compound & functional & remark & result \\
\hline
Pm$\bar{3}$m ScRh$_3$ (100)/I4$_1$/amd Mo$_2$N (001) & r2SCAN+rVV10 & - & ideal work of separation 4.06 J/m²; shortest interatomic distance across the interface 2.18 Å; junction contact potential 1.24 eV \\
Pm-3m Ni3Si(100) on I4mm BaSrTi2O6(110) [perovskite (100)] & r2SCAN+rVV10 & this method failed a lab check: work of separation & ideal work of separation 2.39 J/m² \\
R32 Ni3S2(10-11) on I-4 Zr3Te(100) & r2SCAN+rVV10 & - & ideal work of separation 2.86 J/m²; shortest interatomic distance across the interface 2.49 Å; junction contact potential 1.46 eV \\
Pnma SrCaSn(001) on F-43m ZnTe(111)B & r2SCAN+rVV10 & - & ideal work of separation 1.23 J/m²; shortest interatomic distance across the interface 2.75 Å; interface dipole potential -2.08 eV \\